## trigonal HgCdSe2 (P3m1, trigonal)
DFT-PBEsol results
conventional cell volume: 114.6 Å³
number of formula units Z: 1

## orthorhombic La2NiSn4 (Amm2, orthorhombic)
PET-OMat-S (machine-learned potential) results
conventional cell volume: 368.8 Å³
number of formula units Z: 2

## tetragonal TaTiRu2 (P4/mmm, tetragonal)
DFT-PBEsol results
conventional cell volume: 59.09 Å³
number of formula units Z: 1

## monoclinic TiCu9 (C2/m, monoclinic)
DFT (r2SCAN) results
conventional cell volume: 239.2 Å³
number of atoms in the cell: 20

## CaAuAs (P63mc)
DFT (r2SCAN) results
remark: doubtful
conventional cell volume (6 atoms): 134.3 Å³
volume per atom: 22.38 Å³

## rhombohedral Hg4Be3Se2Te5 (R3m, rhombohedral)
PBE0+SOC results
conventional cell volume (hexagonal axes, 42 atoms): 1165 Å³
volume per atom: 27.75 Å³

## orthorhombic Sr4SiGeO8 (Cmmm, orthorhombic)
MACE-MPA-0 (machine-learned potential) results
conventional cell volume: 361.2 Å³
number of formula units Z: 2

## monoclinic Co4Fe8V3O18(PO4)3 (C2, monoclinic)
r2SCAN+U results
conventional cell volume (96 atoms): 1115 Å³

## orthorhombic W2Nb3Ni (Pmmm, orthorhombic)
hybrid DFT (HSE06) results
conventional cell volume: 97.18 Å³
number of formula units Z: 1

## tetragonal Mg2PbGeAs4 (I-4, tetragonal)
DFT-PBEsol results
conventional cell volume: 428.0 Å³
number of atoms in the cell: 16

## orthorhombic strontium metatantalate (SrTa2O6) (Pnma, orthorhombic)
DFT (r2SCAN) results
conventional cell volume (36 atoms): 474.5 Å³

## rhombohedral BePb4SSe4 (R3m, rhombohedral)
PET-OMat-S (machine-learned potential) results
conventional cell volume (hexagonal axes, 30 atoms): 984.4 Å³
volume per atom: 32.81 Å³

## cubic MgHfPt2 (Fm-3m, cubic)
DFT-PBEsol results
conventional cell volume: 267.3 Å³
number of formula units Z: 4

## orthorhombic Y2Sc5AlN8 (C222, orthorhombic)
optB86b-vdW results
conventional cell volume: 380.8 Å³
number of atoms in the cell: 32

## MgBr2 (P-3m1)
HSE06+D3 results
conventional cell volume: 76.56 Å³
number of atoms in the cell: 3

## orthorhombic WRuCoNi (Pmmm, orthorhombic)
r2SCAN+rVV10 results
conventional cell volume (Z = 1): 49.52 Å³

## GaAlN2 (P4/mmm)
hybrid DFT (HSE06) results
conventional cell volume: 35.22 Å³
number of atoms in the cell: 4

## cubic Cs4Ca3InCl12 (Im-3m, cubic)
r2SCAN+rVV10 results
conventional cell volume (40 atoms): 1246 Å³

## orthorhombic sodium niobium oxide (NaNbO3) (Pnma, orthorhombic)
DFT (r2SCAN) results
conventional cell volume: 234.2 Å³
number of atoms in the cell: 20

## rhombohedral Sr2P (R-3m, rhombohedral)
r2SCAN+rVV10 results
conventional cell volume (hexagonal axes): 379.2 Å³
number of formula units Z: 3

## orthorhombic ZnAlNO (Pca21, orthorhombic)
DFT (r2SCAN) results
conventional cell volume (16 atoms): 176.2 Å³

## δ-tantalum mononitride (Fm-3m, cubic)
DFT-PBEsol results
conventional cell volume (Z = 4): 83.76 Å³

## orthorhombic RbAgI2 (Cmcm, orthorhombic)
DFT (r2SCAN) results
conventional cell volume (16 atoms): 665.8 Å³

## tetragonal YLuSn (P4/nmm, tetragonal)
DFT (r2SCAN) results
conventional cell volume (Z = 2): 168.3 Å³